{"formula": "Tl4Mg3SnF12", "sg": "Im-3m", "xc": "DFT-HSE06", "theoretical VBM–CBM gap [eV]": 4.30}
{"formula": "Ba4OF6", "sg": "P4_2/nmc, no. 137", "xc": "DFT-HSE06", "theoretical VBM–CBM gap [eV]": 5.03}
{"formula": "VB2O4", "sg": "P2_1, no. 4", "xc": "r2SCAN+U", "theoretical VBM–CBM gap [eV]": 3.14}
{"formula": "La3PuO4Cl4", "sg": "Pmm2, no. 25", "xc": "DFT-HSE06", "theoretical VBM–CBM gap [eV]": 3.21}
{"formula": "Hf6Al3CN2", "sg": "C2/m, no. 12", "xc": "AM05", "theoretical VBM–CBM gap [eV]": 0.00}
{"formula": "InAu7Ge2", "sg": "I4/mmm", "case": "(100) surface, 4.3 Å film", "xc": "DFT-HSE06", "theoretical VBM–CBM gap [eV]": 0.00}
{"formula": "ordered Cd0.75Hg0.25S0.25Te0.75", "sg": "Pm, no. 6", "xc": "DFT-HSE06", "theoretical VBM–CBM gap [eV]": 0.91}
{"formula": "CaGa4O7", "sg": "C2/c, no. 15", "xc": "MS-B86bl", "theoretical VBM–CBM gap [eV]": 3.10}
{"formula": "Rb2GeCl4F2", "sg": "C2/m, no. 12", "xc": "DFT-HSE06", "theoretical VBM–CBM gap [eV]": 4.51}
{"formula": "BaIn2Te4 (100)", "sg": "I422, no. 97", "case": "8.5 Å thick", "xc": "HISS", "theoretical VBM–CBM gap [eV]": 2.52}
{"formula": "Sc2GaN3", "sg": "I4/mmm, no. 139", "case": "at p = 3 GPa", "xc": "DFT-r2SCAN", "theoretical VBM–CBM gap [eV]": 0.82}
{"formula": "Na4RaSb2", "sg": "R-3m", "xc": "DFT-HSE06", "theoretical VBM–CBM gap [eV]": 1.27}
{"formula": "SrTeSe2", "sg": "Cmc21", "xc": "DFT-HSE06", "theoretical VBM–CBM gap [eV]": 0.91}
{"formula": "ordered PtGe0.5Si0.5", "sg": "P2_1/m, no. 11", "xc": "DFT-HSE06", "theoretical VBM–CBM gap [eV]": 0.00}
{"formula": "Rh2Pt3Cu3", "sg": "Immm, no. 71", "xc": "DFT-r2SCAN", "theoretical VBM–CBM gap [eV]": 0.00}
{"formula": "La2Zn7In", "sg": "P-4m2, no. 115", "xc": "DFT-r2SCAN", "theoretical VBM–CBM gap [eV]": 0.00}
{"formula": "Cs2NaLi3F6", "sg": "C2, no. 5", "xc": "DFT-HSE06", "theoretical VBM–CBM gap [eV]": 8.91}
{"formula": "PuPt4Ag", "sg": "F-43m", "xc": "DFT-r2SCAN", "theoretical VBM–CBM gap [eV]": 0.00}
{"formula": "Sc2CrF8", "sg": "C2/m, no. 12", "xc": "DFT-HSE06", "theoretical VBM–CBM gap [eV]": 3.76}
{"formula": "SmNi4P2", "sg": "P4_2/mnm, no. 136", "xc": "DFT-r2SCAN", "remark": "4f levels left out", "theoretical VBM–CBM gap [eV]": 0.00}
{"formula": "Rb2PuO2Cl4", "sg": "C2/m", "case": "+1.6% biaxial strain in the (001) plane", "xc": "mBEEF", "theoretical VBM–CBM gap [eV]": 1.32}
{"formula": "Nb2CuCS2 (11-20)", "sg": "P3m1, no. 156", "case": "10.0 Å thick", "xc": "DFT-HSE06", "theoretical VBM–CBM gap [eV]": 0.00}
{"formula": "CsKNbCl6", "sg": "P-31c, no. 163", "xc": "DFT-HSE06", "theoretical VBM–CBM gap [eV]": 1.66}
{"formula": "Pb3HgTe4", "sg": "Pm, no. 6", "xc": "DFT-HSE06", "theoretical VBM–CBM gap [eV]": 0.87}